First-principles data

r2SCAN+U predicts that Ca2FeGaO5 in Pnma (at 300 K) has a heat-carrier mean free path (median) of 22 nm, a median speed of heat-carrying phonons of 3.6 km s⁻¹ and a median lifetime of heat-carrying phonons of 6.1 ps. DD-RSH-CAM predicts that a Te-site vacancy in ordered GeTe0.5Se0.5 in R3m has a transition level ε(0/−) measured from the VBM of 0.01 eV, a transition level ε(0/−) measured down from the CBM of 0.35 eV, a transition level ε(−/2−) measured from the VBM of 0.04 eV and a transition level ε(−/2−) measured down from the CBM of 0.32 eV. r²SCAN predicts that Mg4ZnS2TeSe2 in Cm has an ε(0) of 7. HSE06+SOC predicts that conduction electrons in Rb2TiSi3O9 in P63/m has a Seebeck coefficient S at T = 900 K and doping concentration 1e+18 cm⁻³ of -859 μV K⁻¹, a Seebeck coefficient S at T = 900 K and doping concentration 1e+19 cm⁻³ of -660 μV K⁻¹, a Seebeck coefficient S at T = 900 K and doping concentration 1e+20 cm⁻³ of -462 μV K⁻¹ and a Seebeck coefficient S at T = 900 K and doping concentration 1e+21 cm⁻³ of -261 μV K⁻¹.